monoclinic AgMgGaSe3 [Cm, no. 8] / r²SCAN+rVV10 / density: 4.84 g/cm^3 / formation energy with respect to competing phases: 37 meV/atom / cohesive energy: 3.48 eV/atom
monoclinic Hf4S5Te3 [Pm, no. 6], +0.8% uniaxial strain along [100] / SCAN / mean density of states in a window of roughly ±0.4 eV centred on E_F: 0.129 states/eV per atom
monoclinic Mg3Hf2TiN6 [C2/m, no. 12] / r²SCAN shifted to the HSE06 gap / n (λ = 589 nm, E at 34° to c): 2.74 / refractive index at 589 nm for light polarized at 47° to a: 3.10 / n_b(589 nm): 3.11
monoclinic MgNiIr2 [C2/m, no. 12] / r²SCAN / σ_abs/V for a small spherical nanoparticle in water at λ = 400–700 nm: 14 μm²/μm³ / σ_abs/V for a small spherical nanoparticle in water at λ = 700–1350 nm: 3.6 μm²/μm³
tetragonal LaZnAlGaGe [P4mm, no. 99], 1 + 1 superlattice / PET-OMat-S (machine-learned potential) / polycrystalline shear modulus in the Voigt-Reuss-Hill approximation: 21.59 GPa / VRH-averaged elastic modulus E: 58.49 GPa / isotropic Poisson ratio (VRH): 0.355 / longitudinal sound velocity v_l (polycrystalline): 3.970 km s⁻¹ / aggregate shear-wave velocity V_S: 1.884 km s⁻¹ / elastic-constant Debye temperature T_D: 230.9 K
rhombohedral Al4C3(0001) with a cubic ZrB12(111) overlayer / r²SCAN+rVV10 with HSE06 band edges (remark: this method failed a lab check: a barrier's change between two metals on one substrate) / electron Schottky barrier: 0.97 eV / hole Schottky barrier: 1.17 eV
rhombohedral LaMg3Bi3 [R-3, no. 148], V_Bi center / r²SCAN+rVV10 with HSE06 band edges / (0/1+) donor level above the valence band: 0.72 eV / donor ionization energy (0/1+): 0.33 eV
90.5In2O3–9.5GeO2 glass (mol%) / r²SCAN+rVV10 (remark: a learned potential made the glass) / optical relative permittivity ε_opt: 4.50 / relative permittivity ε_r (static): 16.6
monoclinic Cs2BaPbF6 [P21/c, no. 14] / r²SCAN / bulk elastic modulus: 39 GPa
orthorhombic AgCuS(010)/cubic Si(110) / r²SCAN+rVV10 / work of separation per unit area: 1.91 J/m2 / minimum interfacial distance: 2.14 Å / interface dipole (ID): 0.262 eV
monoclinic Y3Ni3Si [C2/m, no. 12] / r²SCAN / unscreened free-electron (Drude) plasma energy: 2.94 eV / lowest bare plasma energy over all polarisations: 1.96 eV / lowest volume plasmon energy E_p: 14.14 eV / −ε′/ε″ (633 nm): 0.17 / solar-weighted absorptance of an optically thick sample: 41 % / visible light transmittance of a 10 nm film: 28 %
orthorhombic BaCaMgSbP [Cmc21, no. 36] / HSE06 + SOC / intrinsic S_aa(600 K): -434 μV/K / intrinsic S_aa(900 K): -312 μV/K / intrinsic S_bb(600 K): -508 μV/K / intrinsic S_bb(900 K): -307 μV/K / intrinsic Seebeck coefficient along the c axis at 600 K: 178 μV/K / intrinsic Seebeck coefficient along the c axis at 900 K: 101 μV/K
Ba2YFeO5 [P21/c] / r²SCAN+U / r.m.s. amplitude of vibration of iron parallel to the a axis at 298 K: 0.071 Å / root-mean-square displacement of iron atoms along b at 298 K: 0.071 Å / √⟨u_c²⟩ of Fe at 298 K: 0.077 Å / r.m.s. amplitude of vibration of oxygen parallel to the a axis at 298 K: 0.104 Å / root-mean-square displacement of oxygen atoms along b at 298 K: 0.113 Å / √⟨u_c²⟩ of O at 298 K: 0.108 Å
monoclinic Cu2InAlSe2S2 [C2, no. 5], electrons / HSE06 + SOC / max. power factor/τ (T = 300 K): 1.7 ×10¹⁰ W/(m K² s) / max. power factor/τ (T = 600 K): 4.5 ×10¹⁰ W/(m K² s) / max. power factor/τ (T = 900 K): 8.1 ×10¹⁰ W/(m K² s)
monoclinic BaAu2Ga5 [C2/m, no. 12] / r²SCAN / R(450 nm): 67 % / R(550 nm): 65 % / R(633 nm): 66 % / R(650 nm): 65 %
tetragonal LuScTi4Co6 [I4/mmm, no. 139] / vdW-DF / mean density of states in a window of roughly ±0.4 eV centred on E_F: 0.943 states/eV per atom / spin polarization around the Fermi energy: 6.28 % / maximum spin magnetic moment on a single atom: 0.655 Bohr magnetons
monoclinic ScVO2(SeO3)2 [P21/c, no. 14], Cl_O center, site 4e at 0.42 0.06 0.13 / r²SCAN with HSE06 band edges / 0–0 transition energy for electron capture starting from charge state +1: 2.12 eV / relaxation energy E_rel (electron capture, initial charge +1): 0.81 eV / avg. phonon energy (e⁻ capture at q = +1): 72 meV / S (Huang–Rhys, lower bound) for e⁻ capture at q = +1: 11.3 / classical ΔE_b for nonradiative electron capture at charge +1: 0.53 eV / vertical emission energy for radiative electron capture by the +1 state: 1.31 eV
NaGe3P3 [Pmc21] / r²SCAN + SOC / σ/τ (undoped, 900 K): 0.0014 ×10¹⁸ per Ω m s
C14 Laves phase ZrRe2 / r²SCAN / elastic shear modulus: 70.8 GPa / Young modulus: 195 GPa / Poisson coefficient: 0.38 / density: 14.8 g/cm^3 / modulus of hydrostatic compression: 267 GPa / universal elastic anisotropy index: 0.20
Chevrel-phase Mo3Te4 / r²SCAN / combined compliance S11 + S12 (0 K): 21.0 1/TPa / elastic compliance constant s13 at T = 0 K: -12.1 1/TPa / elastic compliance constant s33 at T = 0 K: 33.9 1/TPa
rhombohedral Ca4La [R-3m, no. 166] / r²SCAN / elastic shear modulus: 10.9 GPa / Young modulus: 27.5 GPa / Poisson coefficient: 0.26 / density: 2.35 g/cm^3 / modulus of hydrostatic compression: 19.3 GPa / universal elastic anisotropy index: 3.9
trigonal PbAc3Ga5O14 [P321, no. 150] / r²SCAN (remark: without LO-TO splitting) / top zone-centre optical mode: 747 cm^-1
cubic Ni4In7Sn [P-43m, no. 215] / GGA-PBEsol / elastic-constant Debye temperature T_D: 266.9 K
hexagonal LaMg6In4 [P-6m2, no. 187] / r²SCAN / lanthanum 5d occupation number per atom: 2.2 / occupied La 5d band centre relative to E_F: -1.94 eV / lanthanum 4f occupation number per atom: 0.2 / occupied La 4f band centre relative to E_F: -0.84 eV / indium 5s occupation number per atom: 1.5 / occupied In 5s band centre relative to E_F: -5.92 eV